Computed values

formula, symmetry, system, method, remark, result
In17Mo2TcSbO36, P1, -, DFT-r2SCAN, the magnetic order is undecided, magnetization M 0.1 μB/atom
In5AuSc, P4/mmm, "-3% strain along the [001] axis, no transverse cell relaxation", DFT (LDA), -, electronic density of states near the Fermi level (within about 0.2 eV) 0.450 states/eV per atom
ZnPd2La, R-3m, -, DFT-r2SCAN, -, real part ε1 of the complex permittivity for 633 nm light -4.4; imaginary part of the dielectric function at 633 nm 11
Ba2SrCaSb2O, Immm, -, r2SCAN + SOC, "The undoped crystal's own electrons and holes change the coefficient by 10 μV/K or more up to 10¹⁹ per cm³ at 900 K, and the second set's often at heavier doping and lower temperature too. Those values hang on the gap, and on giving electrons and holes the same relaxation time. r2SCAN usually makes a gap too narrow. HSE06 gives these bands a gap of 0.76 eV", Seebeck coefficient Sc of the undoped material at 300 K -520 uV/K; Seebeck coefficient Sc of the undoped material at 600 K -411 uV/K; Seebeck coefficient Sc of the undoped material at 900 K -333 uV/K
Sr2BiOsO6, C2/m, -, DFT-r2SCAN, -, electron effective mass along [010] 0.69 mₑ; me* (⊥ bc) 0.72 mₑ; c-axis electron effective mass 0.83 mₑ
Tl6SBr4, P4/mnc, -, r2SCAN and r2SCAN+rVV10, -, ε∞ 6.35; ε_ionic 13.5; index of refraction 2.52; double refraction 0.125; normal-incidence reflectivity from ε∞ 0.186; electronic polarizability 53.1 Å³ per formula unit
TiDyO3Cl, C2/m, -, DFT-r2SCAN, -, distance between the nearest titanium and oxygen atoms 1.84 Å; distance between the nearest dysprosium and oxygen atoms 2.16 Å; distance between the nearest dysprosium and chlorine atoms 2.83 Å
TiGeN2O, Cc, -, DFT-r2SCAN, -, lowest zone-center optical phonon frequency (negative if imaginary) 135.2 cm-1
GaInCr4C2, P-6m2, -, DFT-r2SCAN, -, magnetization M 0.1 μB/atom
film of CrB-type NiB(010) on t-HfO2(001), -, -, r2SCAN+rVV10 with HSE06 band edges, this method failed a lab check: a barrier's change between two metals on one substrate, barrier height ΦBn 2.06 eV; barrier height ΦBp 4.24 eV
Np2K2S5, Cmce, -, DFT-r2SCAN, -, N(EF) with SOC 0.04 per eV per atom
Mn2Zr2C3, C2/m, -, r2SCAN + SOC, -, magnetocrystalline anisotropy coefficient 0.36 MJ/m³; anisotropy energy E_ani 0.097 meV per magnetic atom
TiHfGe2O8, I-4m2, -, r2SCAN shifted to the HSE06 gap, -, static refractive index n(0) 2.07; ε∞ 4.28; optical constant n at 589 nm 2.12; static electronic birefringence 0.080; optical anisotropy Δn (589 nm) 0.082; Abbe value 28
UMnKS3, Cmcm, -, DFT-r2SCAN, -, distance between the nearest manganese and sulfur atoms 2.35 Å; distance between the nearest uranium and sulfur atoms 2.78 Å; distance between the nearest potassium and sulfur atoms 3.25 Å
YbFCl, P4/nmm, -, MACE-MPA-0 (machine-learned potential), doubtful: it relaxed to a cell whose proportions differ from the given one's by over 8%, volume per atom 16 Å^3/atom
CrCo3O8, Cc, -, r2SCAN+U, -, average Bader volume per Co atom 6.6 Å^3; average Bader volume per Cr atom 6.9 Å^3; average Bader volume per O atom 11.1 Å^3
Sc4NiRu2In, R-3m, -, DFT-r2SCAN, -, resistivity–mean free path product along the worst axis 20.2 ×10⁻¹⁶ Ω m²
W2Sc2C3, C2/m, -, DFT-r2SCAN, -, distance between the nearest tungsten and carbon atoms 2.02 Å; distance between the nearest scandium and carbon atoms 2.21 Å
ordered Bi2Te1.5S1.5, R3m, -, r2SCAN + SOC, "The undoped crystal's own electrons and holes change the coefficient by 10 μV/K or more up to 10¹⁹ per cm³ at 300 K, up to 10²⁰ at 600 K and up to 10²⁰ at 900 K, and the second set's often at heavier doping and lower temperature too. Those values, of which some even have their sign reversed, hang on the gap, and on giving electrons and holes the same relaxation time. r2SCAN usually makes a gap too narrow. HSE06 gives these bands a gap of 0.03 eV", thermopower of the undoped material at 300 K assuming DOS-proportional scattering -75 uV/K; thermopower of the undoped material at 600 K assuming DOS-proportional scattering -90 uV/K; thermopower of the undoped material at 900 K assuming DOS-proportional scattering -102 uV/K
BaMn3FeF11, R3c, -, "a search for other structures (r2SCAN, from learned potentials' guesses)", -, energy difference E(lowest other structure found) − E(crystal) -5 meV/atom
Bi2YLi3S6, C2/m, -, DFT-r2SCAN, -, hole mass 10° off the a-axis 0.24 mₑ; hole mass 10° off the ab-plane normal 0.92 mₑ; mh* along b 1.2 mₑ
RuMg2Y, Cmcm, -, DFT-r2SCAN, -, bare Drude plasma energy 3.90 eV; lowest of the three principal unscreened plasma energies 3.65 eV; position of the lowest plasmon resonance 13.36 eV; negative of the ratio of the real to the imaginary part of the permittivity at 633 nm 0.11; solar absorptance of an opaque sample 40 %; light transmittance τv of a 10 nm layer 25 %
YSeF, P21/m, holes, HSE06 + SOC, -, thermoelectric power (TEP) at 300 K with doping of 1e+18 per cubic centimetre 456 uV/K; thermoelectric power (TEP) at 300 K with doping of 1e+19 per cubic centimetre 263 uV/K; thermoelectric power (TEP) at 300 K with doping of 1e+20 per cubic centimetre 99 uV/K; thermoelectric power (TEP) at 300 K with doping of 1e+21 per cubic centimetre 24 uV/K
monoclinic HfO2, -, complex formed by a substitutional indium impurity at the hafnium site and a substitutional nitrogen impurity at the oxygen site (In_Hf–N_O), DFT-r2SCAN, -, metastable E(+3/+2) - E_VBM 0.81 eV; metastable E(+2/+1) - E_VBM 0.71 eV; metastable E(+1/0) - E_VBM 1.46 eV; metastable E(0/-1) - E_VBM 1.17 eV; metastable E(-1/-2) - E_VBM 1.30 eV
Mg2ZnP2, P3m1, -, LAK, -, magnetization M 0.0 μB/atom
Zn5Au2Ca, Immm, "(010) face, film thickness 11.1 Å", DFT-HSE06, doubtful: it includes the strain energy of another functional's geometry, surface energy 0.9 J m⁻²
GaInAg2Te3Se, P1, -, DFT-r2SCAN, -, G-modulus 16 GPa; elastic modulus (E) 42 GPa
Al2Ru2Pr2C, C2/m, -, HSE03, -, electronic density of states near the Fermi level (within about 0.2 eV) 0.460 states/eV per atom; spin polarisation in the vicinity of the Fermi level -0.94 %; largest local spin magnetic moment μ_spin 1.973 Bohr magnetons
C26H28Cl2N4O2RuS2, C2, -, r2SCAN+rVV10, -, Vzz(Cl) 33.9 ×10²¹ V/m²; asymmetry parameter η of the Cl EFG tensor 0.10; Cl NQCC (absolute value) 67.0 MHz; highest ν_NQR(Cl) 33.6 MHz
NiPd2Pt, P4/mmm, -, DFT-r2SCAN, -, "ε″ (interband, 0.5 eV) 97; ε″ (interband, 0.75 eV) 53; ε″ (interband, 1 eV) 42; ε″ (interband, 1.25 eV) 36; ε″ (interband, 1.5 eV) 32; ε″ (interband, 2 eV) 20"
Mo4Ta8LiN16, P4/mmm, -, "r2SCAN+rVV10, for the best-conducting or the mean polarisation", above a zero of ε1 at 2.54 eV that is too damped to count, lowest plasmon energy (best-conducting or mean polarization) 15.67 eV
KScSe2, R3m, -, MACE-MPA-0 (machine-learned potential), -, volume per atom 29 Å^3/atom